V14WRu (Cmmm) was studied in DFT (r2SCAN), where its V 3d PDOS at E<sub>F</sub> (states/eV/V atom) equals 1.17, its W 5d PDOS at E<sub>F</sub> (states/eV/W atom) equals 0.45 and its Ru 4d PDOS at E<sub>F</sub> (states/eV/Ru atom) equals 0.31.
Within DFT (r2SCAN), SrNi<sub>4</sub>Ga<sub>2</sub> (I4/mcm, tetragonal) is found to have a Sr 4d PDOS at E<sub>F</sub> (states/eV/Sr atom) of 0.39, a Ni 3d PDOS at E<sub>F</sub> (states/eV/Ni atom) of 0.92, a Ga 4s PDOS at E<sub>F</sub> (states/eV/Ga atom) of 0.084 and a Ga 4p PDOS at E<sub>F</sub> (states/eV/Ga atom) of 0.58.